Computed values

BiAgF4 (112) surface in I41/amd, F termination above F and AgBi, from the bulk band edges | hybrid DFT (HSE06) | surface electron affinity 2.8 eV
Pt3V2S8 in Pbam, (010) surface, ending in S over Pt and S, from the bulk band edges | hybrid DFT (HSE06) | surface electron affinity 5.0 eV